DFT results

C2H8Cl2N4Te2Zn (P-1) was studied in MACE-MPA-0+D3(BJ) (machine-learned potential), where its unit-cell volume (Z = 2) equals 590.2 Å³. SnSi2 (P3m1) was studied in DFT (PBE), where its unit-cell volume equals 151.9 Å³ and its number of formula units Z equals 2. Cs2Hf2O5 (C2/m) was studied in HSE06 hybrid DFT, where its cell volume (18 atoms) equals 368.6 Å³. Within HSEsol, K3O4F (I4/mmm) is found to have a unit cell volume (Z = 2) of 266.3 Å³. NaBaNiH3 (P63/mmc) was studied in r2SCAN meta-GGA, where its cell volume equals 173.0 Å³ and its number of formula units Z equals 2. CuZr4Sn3Te4 (P-42m) was studied in DFT (PBEsol), where its unit-cell volume equals 271.3 Å³ and its number of atoms in the cell equals 12. LiCoF4 (P21/c) was studied in r2SCAN meta-GGA (remark: not the ground state), where its volume of the conventional unit cell equals 127.8 Å³ and its number of formula units Z equals 2. ordered Al0.5Ga0.5Te (Cm) was studied in DFT-LDA, where its conventional cell volume (24 atoms) equals 712.1 Å³. Y4N3 (R-3m) was studied in r2SCAN meta-GGA, where its volume of the conventional unit cell (hexagonal axes) equals 365.8 Å³ and its number of atoms in the cell equals 21. CaCd2Sb2 (P-3m1) was studied in PET-OMAD-S (machine-learned potential), where its volume of the unit cell equals 139.1 Å³ and its number of atoms in the cell equals 5. scandium(III) chloride (R-3) was studied in MACE-MPA-0 (a learned potential that was trained on PBE), at its own relaxed structure and not DFT's, where its volume of the unit cell (hexagonal axes, 24 atoms) equals 720.2 Å³. Sc2HfIr2 (P-3m1) was studied in PET-OMAD-S (machine-learned potential), where its unit cell volume (Z = 1) equals 96.55 Å³. Within r2SCAN meta-GGA, ZrTa2O7 (I-4m2) is found to have a volume of the conventional unit cell of 279.4 Å³ and a number of formula units Z of 2. Within HSE06 hybrid DFT, Fe3AlSi2 (P4/mmm) is found to have a volume of the unit cell of 62.14 Å³ and a number of atoms in the cell of 6. HfTiNbN3 (P3m1) was studied in PET-MAD-S 1.6 (machine-learned potential), where its unit cell volume equals 64.19 Å³ and its number of atoms in the cell equals 6. wurtzite indium(III) nitride was studied in HSE06 hybrid DFT, where its unit cell volume equals 61.80 Å³, its number of atoms in the cell equals 4 and its volume per atom equals 15.45 Å³. Ac2ReO5 (I4/m) was studied in r2SCAN meta-GGA, where its volume of the unit cell (32 atoms) equals 522.6 Å³. InBiS3 (Pnma) was studied in MACE-MPA-0 (machine-learned potential), where its unit cell volume (Z = 4) equals 499.6 Å³. Bi3(TeO6)(BO3) (P63) was studied in revPBE, where its unit cell volume equals 424.8 Å³ and its number of atoms in the cell equals 28. Within HSE06 hybrid DFT, Ag3Au3Cu (Imm2) is found to have a unit cell volume of 236.4 Å³ and a number of formula units Z of 2. Within HSE06 hybrid DFT, Cs2TlCuF6 (Fm-3m) is found to have a unit-cell volume (Z = 4) of 770.0 Å³ and a volume per atom of 19.25 Å³. Within r2SCAN meta-GGA, hexagonal titanium diboride is found to have a unit cell volume of 25.53 Å³ and a number of formula units Z of 1. Within rVV10, Cr2Br7Cl (Cm) is found to have a unit-cell volume of 545.5 Å³, a number of formula units Z of 2 and a volume per atom of 27.28 Å³. Y2Si (Cmcm) was studied in r2SCAN meta-GGA, where its unit-cell volume (12 atoms) equals 313.7 Å³.